Crystal & Symmetry & Method & Narrowing of the bands at the Fermi level by G0W0 from r2SCAN [%] & Occupied bandwidth by G0W0 from r2SCAN [eV] & Quasiparticle weight Z at the Fermi level by G0W0 from r2SCAN \\
\hline
Ta$_2$Se$_3$ & P2$_1$/m, No. 11 & G0W0 from r²SCAN & -1 & 7.61 & 0.687 \\
In$_4$PbBi$_3$ & I4/mcm, No. 140 & G0W0 from r²SCAN & 3 & 7.27 & 0.75 \\